CoZnNa2F7 in Imma, #74 | r2SCAN+U shifted to the HSE06 gap | direct absorption onset at α = 1 μm⁻¹ 3.39 eV | theoretical absorption onset relative to the band gap 0.02 eV | direct absorption onset at α = 10 μm⁻¹ 4.09 eV | 589 nm absorption coefficient due to k-conserving transitions 0.00 per μm | theoretical maximum power conversion efficiency of a 0.5 μm thick solar cell from direct absorption 1.7 %
C10H21NO3 in P21, #4 | r2SCAN+rVV10 shifted to the HSE06 gap | direct absorption onset at α = 1 μm⁻¹ 6.83 eV | theoretical absorption onset relative to the band gap 0.19 eV | direct absorption onset at α = 10 μm⁻¹ 8.58 eV | 589 nm absorption coefficient due to k-conserving transitions 0.00 per μm | theoretical maximum power conversion efficiency of a 0.5 μm thick solar cell from direct absorption 0.0 %
calcium gallium sulfide in Fddd, #70 | r2SCAN shifted to the HSE06 gap | direct absorption onset at α = 1 μm⁻¹ 4.36 eV | theoretical absorption onset relative to the band gap 0.41 eV | direct absorption onset at α = 10 μm⁻¹ 4.66 eV | 589 nm absorption coefficient due to k-conserving transitions 0.00 per μm | theoretical maximum power conversion efficiency of a 0.5 μm thick solar cell from direct absorption 0.0 %
C11H9F2NO2 in P-1 | r2SCAN+rVV10 shifted to the HSE06 gap | direct absorption onset at α = 1 μm⁻¹ 3.65 eV | theoretical absorption onset relative to the band gap 0.19 eV | direct absorption onset at α = 10 μm⁻¹ 3.70 eV | 589 nm absorption coefficient due to k-conserving transitions 0.00 per μm | theoretical maximum power conversion efficiency of a 0.5 μm thick solar cell from direct absorption 0.8 %
InTiNbO6 in P-31c | r2SCAN shifted to the HSE06 gap | direct absorption onset at α = 1 μm⁻¹ 4.49 eV | theoretical absorption onset relative to the band gap 0.43 eV | direct absorption onset at α = 10 μm⁻¹ 4.77 eV | 589 nm absorption coefficient due to k-conserving transitions 0.00 per μm | theoretical maximum power conversion efficiency of a 0.5 μm thick solar cell from direct absorption 0.0 %
Gd(C2O4)Cl·3H2O in P21/c, #14 | r2SCAN+rVV10 shifted to the HSE06 gap | direct absorption onset at α = 1 μm⁻¹ 5.20 eV | theoretical absorption onset relative to the band gap 0.15 eV | direct absorption onset at α = 10 μm⁻¹ 5.96 eV | 589 nm absorption coefficient due to k-conserving transitions 0.00 per μm | theoretical maximum power conversion efficiency of a 0.5 μm thick solar cell from direct absorption 0.0 %
CaLuGaO4 in Pnma | r2SCAN shifted to the HSE06 gap | direct absorption onset at α = 1 μm⁻¹ 5.23 eV | theoretical absorption onset relative to the band gap 0.05 eV | direct absorption onset at α = 10 μm⁻¹ 6.47 eV | 589 nm absorption coefficient due to k-conserving transitions 0.00 per μm | theoretical maximum power conversion efficiency of a 0.5 μm thick solar cell from direct absorption 0.0 %
Fr2BrCl7 in I4/mmm, #139 | r2SCAN+rVV10 shifted to the HSE06 gap | direct absorption onset at α = 1 μm⁻¹ 2.90 eV | theoretical absorption onset relative to the band gap 0.00 eV | direct absorption onset at α = 10 μm⁻¹ 2.93 eV | 589 nm absorption coefficient due to k-conserving transitions 0.00 per μm | theoretical maximum power conversion efficiency of a 0.5 μm thick solar cell from direct absorption 5.8 %
RbPuNbO6 in C2 | r2SCAN shifted to the HSE06 gap | direct absorption onset at α = 1 μm⁻¹ 3.31 eV | theoretical absorption onset relative to the band gap 0.05 eV | direct absorption onset at α = 10 μm⁻¹ 4.30 eV | 589 nm absorption coefficient due to k-conserving transitions 0.00 per μm | theoretical maximum power conversion efficiency of a 0.5 μm thick solar cell from direct absorption 1.6 %
C6H8CdN6O6 in P21/c | r2SCAN+rVV10 shifted to the HSE06 gap | direct absorption onset at α = 1 μm⁻¹ 5.86 eV | theoretical absorption onset relative to the band gap 0.09 eV | direct absorption onset at α = 10 μm⁻¹ 6.04 eV | 589 nm absorption coefficient due to k-conserving transitions 0.00 per μm | theoretical maximum power conversion efficiency of a 0.5 μm thick solar cell from direct absorption 0.0 %
Mn2NiNa2O6 in C2/m, #12 | r2SCAN+U shifted to the HSE06 gap | direct absorption onset at α = 1 μm⁻¹ 3.60 eV | theoretical absorption onset relative to the band gap 0.56 eV | direct absorption onset at α = 10 μm⁻¹ 3.83 eV | 589 nm absorption coefficient due to k-conserving transitions 0.00 per μm | theoretical maximum power conversion efficiency of a 0.5 μm thick solar cell from direct absorption 0.7 %
PtAgNaF6 in P-31c, #163 | r2SCAN shifted to the HSE06 gap | direct absorption onset at α = 1 μm⁻¹ 3.74 eV | theoretical absorption onset relative to the band gap 0.17 eV | direct absorption onset at α = 10 μm⁻¹ 3.81 eV | 589 nm absorption coefficient due to k-conserving transitions 0.00 per μm | theoretical maximum power conversion efficiency of a 0.5 μm thick solar cell from direct absorption 0.5 %
InMgF3 in C2/m, #12 | r2SCAN+rVV10 shifted to the HSE06 gap | direct absorption onset at α = 1 μm⁻¹ 3.23 eV | theoretical absorption onset relative to the band gap 0.34 eV | direct absorption onset at α = 10 μm⁻¹ 3.25 eV | 589 nm absorption coefficient due to k-conserving transitions 0.00 per μm | theoretical maximum power conversion efficiency of a 0.5 μm thick solar cell from direct absorption 2.3 %
TiNiFrOF5 in Imma, #74 | r2SCAN+U shifted to the HSE06 gap | direct absorption onset at α = 1 μm⁻¹ 4.59 eV | theoretical absorption onset relative to the band gap 0.03 eV | direct absorption onset at α = 10 μm⁻¹ 4.81 eV | 589 nm absorption coefficient due to k-conserving transitions 0.00 per μm | theoretical maximum power conversion efficiency of a 0.5 μm thick solar cell from direct absorption 0.0 %
U2SrRb2O7 in I4/mmm, #139 | r2SCAN+U shifted to the HSE06 gap | direct absorption onset at α = 1 μm⁻¹ 5.17 eV | theoretical absorption onset relative to the band gap 1.40 eV | direct absorption onset at α = 10 μm⁻¹ 5.51 eV | 589 nm absorption coefficient due to k-conserving transitions 0.00 per μm | theoretical maximum power conversion efficiency of a 0.5 μm thick solar cell from direct absorption 0.1 %
RbBi(SeO4)2 in P-3 | r2SCAN shifted to the HSE06 gap | direct absorption onset at α = 1 μm⁻¹ 4.92 eV | theoretical absorption onset relative to the band gap 0.09 eV | direct absorption onset at α = 10 μm⁻¹ 5.20 eV | 589 nm absorption coefficient due to k-conserving transitions 0.00 per μm | theoretical maximum power conversion efficiency of a 0.5 μm thick solar cell from direct absorption 0.0 %
CsInC2O6 in R-3, #148 | r2SCAN shifted to the HSE06 gap | direct absorption onset at α = 1 μm⁻¹ 6.02 eV | theoretical absorption onset relative to the band gap 0.73 eV | direct absorption onset at α = 10 μm⁻¹ 6.56 eV | 589 nm absorption coefficient due to k-conserving transitions 0.00 per μm | theoretical maximum power conversion efficiency of a 0.5 μm thick solar cell from direct absorption 0.0 %
cesium aluminum tungstate in P-3m1, #164 | r2SCAN shifted to the HSE06 gap | direct absorption onset at α = 1 μm⁻¹ 6.40 eV | theoretical absorption onset relative to the band gap 0.10 eV | direct absorption onset at α = 10 μm⁻¹ 6.53 eV | 589 nm absorption coefficient due to k-conserving transitions 0.00 per μm | theoretical maximum power conversion efficiency of a 0.5 μm thick solar cell from direct absorption 0.0 %
K2TeCl4 in I4/mmm, #139 | r2SCAN+rVV10 shifted to the HSE06 gap | direct absorption onset at α = 1 μm⁻¹ 3.21 eV | theoretical absorption onset relative to the band gap 0.28 eV | direct absorption onset at α = 10 μm⁻¹ 4.66 eV | 589 nm absorption coefficient due to k-conserving transitions 0.00 per μm | theoretical maximum power conversion efficiency of a 0.5 μm thick solar cell from direct absorption 2.2 %
RbLaIn2Br6 in R3 | r2SCAN+rVV10 shifted to the HSE06 gap | direct absorption onset at α = 1 μm⁻¹ 4.12 eV | theoretical absorption onset relative to the band gap 0.23 eV | direct absorption onset at α = 10 μm⁻¹ 4.31 eV | 589 nm absorption coefficient due to k-conserving transitions 0.00 per μm | theoretical maximum power conversion efficiency of a 0.5 μm thick solar cell from direct absorption 0.0 %
Sr4SBr6 in P42/nmc, #137 | r2SCAN+rVV10 shifted to the HSE06 gap | direct absorption onset at α = 1 μm⁻¹ 5.03 eV | theoretical absorption onset relative to the band gap 0.09 eV | direct absorption onset at α = 10 μm⁻¹ 5.74 eV | 589 nm absorption coefficient due to k-conserving transitions 0.00 per μm | theoretical maximum power conversion efficiency of a 0.5 μm thick solar cell from direct absorption 0.0 %
Na2[B(OH)4]Cl in P4/nmm | r2SCAN shifted to the HSE06 gap | direct absorption onset at α = 1 μm⁻¹ 7.42 eV | theoretical absorption onset relative to the band gap 0.73 eV | direct absorption onset at α = 10 μm⁻¹ 8.13 eV | 589 nm absorption coefficient due to k-conserving transitions 0.00 per μm | theoretical maximum power conversion efficiency of a 0.5 μm thick solar cell from direct absorption 0.0 %
BaEuH2Br2 in P4mm | r2SCAN shifted to the HSE06 gap | direct absorption onset at α = 1 μm⁻¹ 3.14 eV | theoretical absorption onset relative to the band gap 0.30 eV | direct absorption onset at α = 10 μm⁻¹ 4.11 eV | 589 nm absorption coefficient due to k-conserving transitions 0.00 per μm | theoretical maximum power conversion efficiency of a 0.5 μm thick solar cell from direct absorption 3.8 %
sodium tetrahydroxoborate in P21/c, #14 | r2SCAN+rVV10 shifted to the HSE06 gap | direct absorption onset at α = 1 μm⁻¹ 7.54 eV | theoretical absorption onset relative to the band gap 0.39 eV | direct absorption onset at α = 10 μm⁻¹ 8.23 eV | 589 nm absorption coefficient due to k-conserving transitions 0.00 per μm | theoretical maximum power conversion efficiency of a 0.5 μm thick solar cell from direct absorption 0.0 %
RbYSnCl6 in P312 | r2SCAN+rVV10 shifted to the HSE06 gap | direct absorption onset at α = 1 μm⁻¹ 4.82 eV | theoretical absorption onset relative to the band gap 0.05 eV | direct absorption onset at α = 10 μm⁻¹ 4.89 eV | 589 nm absorption coefficient due to k-conserving transitions 0.00 per μm | theoretical maximum power conversion efficiency of a 0.5 μm thick solar cell from direct absorption 0.0 %
Ho2Si4CN6 in P21/c, #14 | r2SCAN shifted to the HSE06 gap (remark: 4f levels left out) | direct absorption onset at α = 1 μm⁻¹ 4.73 eV | theoretical absorption onset relative to the band gap 0.30 eV | direct absorption onset at α = 10 μm⁻¹ 5.08 eV | 589 nm absorption coefficient due to k-conserving transitions 0.00 per μm | theoretical maximum power conversion efficiency of a 0.5 μm thick solar cell from direct absorption 0.0 %
C5H9DyN2O8 in C2221 | r2SCAN+rVV10 shifted to the HSE06 gap (remark: 4f levels left out) | direct absorption onset at α = 1 μm⁻¹ 6.44 eV | theoretical absorption onset relative to the band gap 0.08 eV | direct absorption onset at α = 10 μm⁻¹ 6.78 eV | 589 nm absorption coefficient due to k-conserving transitions 0.00 per μm | theoretical maximum power conversion efficiency of a 0.5 μm thick solar cell from direct absorption 0.0 %
CaC2O4N4H6 in P21/c | r2SCAN+rVV10 shifted to the HSE06 gap | direct absorption onset at α = 1 μm⁻¹ 6.87 eV | theoretical absorption onset relative to the band gap 0.46 eV | direct absorption onset at α = 10 μm⁻¹ 7.28 eV | 589 nm absorption coefficient due to k-conserving transitions 0.00 per μm | theoretical maximum power conversion efficiency of a 0.5 μm thick solar cell from direct absorption 0.0 %
BaBe2MnCl8 in R-3 | r2SCAN+U shifted to the HSE06 gap | direct absorption onset at α = 1 μm⁻¹ 6.10 eV | theoretical absorption onset relative to the band gap 0.50 eV | direct absorption onset at α = 10 μm⁻¹ 6.59 eV | 589 nm absorption coefficient due to k-conserving transitions 0.00 per μm | theoretical maximum power conversion efficiency of a 0.5 μm thick solar cell from direct absorption 0.0 %
FeFrF6 in R-3m, #166 | r2SCAN+U shifted to the HSE06 gap | direct absorption onset at α = 1 μm⁻¹ 4.11 eV | theoretical absorption onset relative to the band gap 0.06 eV | direct absorption onset at α = 10 μm⁻¹ 4.60 eV | 589 nm absorption coefficient due to k-conserving transitions 0.00 per μm | theoretical maximum power conversion efficiency of a 0.5 μm thick solar cell from direct absorption 0.0 %
CaSbAsO6 in P-31c, #163 | r2SCAN shifted to the HSE06 gap | direct absorption onset at α = 1 μm⁻¹ 5.46 eV | theoretical absorption onset relative to the band gap 0.37 eV | direct absorption onset at α = 10 μm⁻¹ 6.10 eV | 589 nm absorption coefficient due to k-conserving transitions 0.00 per μm | theoretical maximum power conversion efficiency of a 0.5 μm thick solar cell from direct absorption 0.0 %
KH2At in P21/m | r2SCAN shifted to the HSE06 gap+SOC | direct absorption onset at α = 1 μm⁻¹ 3.78 eV | theoretical absorption onset relative to the band gap 0.02 eV | direct absorption onset at α = 10 μm⁻¹ 4.21 eV | 589 nm absorption coefficient due to k-conserving transitions 0.00 per μm | theoretical maximum power conversion efficiency of a 0.5 μm thick solar cell from direct absorption 0.3 %